* monoclinic Lu11Y5O24 [C2]: r²SCAN stiffness matrix element C44 81.6 GPa, stiffness matrix element C55 60.4 GPa, stiffness matrix element C66 79.7 GPa, stiffness matrix element C15 -0.2 GPa, stiffness matrix element C25 0.0 GPa, stiffness matrix element C35 0.0 GPa
* cubic Sr3Co4Si4 [I-43m]: r²SCAN formation enthalpy -0.4 eV/atom
* tetragonal YFe4Ge2 [P4_2/mnm]: r²SCAN dω/dP of the highest-frequency phonon 5.3 cm-1/GPa, −d ln ω_max/d ln V 2.10, smallest Gruneisen parameter of phonon modes at 50 cm-1 and above 0.76, bulk modulus 120 GPa
* monoclinic CaLaFeTaO6 [Pc]: HSE ion-clamped dielectric constant 4.33, refractive index 2.08, birefringence δ 0.025, below-bandgap Fresnel reflectance 0.123, electronic polarizability 15.8 Å³ per formula unit
* trigonal LiBiMgBr6 [P-31c]: r2SCAN+rVV10 absolute value of the nuclear quadrupole coupling constant of bismuth 22.7 MHz, Bi NQR frequency ν_NQR (highest line) 3.79 MHz, V_zz at the Mg nucleus -0.044 ×10²¹ V/m², EFG asymmetry parameter η at the Mg site 0.00, absolute value of the nuclear quadrupole coupling constant of magnesium 0.212 MHz, Mg NQR frequency ν_NQR (highest line) 0.064 MHz
* I-42d AgAlS2 (110)/I4/mmm La2O2Te (102) stack: r2SCAN+rVV10 W_sep 0.921 J m⁻², shortest film–substrate distance 1.77 Å, interface dipole potential step ΔV 2.10 eV
* R-3c IrF3(11-20) on P42/mnm MgF2(101): r2SCAN+rVV10 shortest film–substrate distance 1.95 Å, interface dipole potential step ΔV 1.58 eV
* Pnma SrRuO3 (100)/P-3m1 BaMg2Sb2 (10-11) stack: r2SCAN+rVV10 (remark: this method failed a lab check: work of separation) W_sep 1.27 J m⁻²